Task: estimate the derived from HSE06, and from the study of self-trapping (r2SCAN+rVV10, with the carrier's self-interaction removed), with any spin-orbit correction result for As2Ca4S [No. 227].
Answer: theoretical conduction band minimum relative to the small hole polaron level, with any spin-orbit correction to Eg 0.97 eV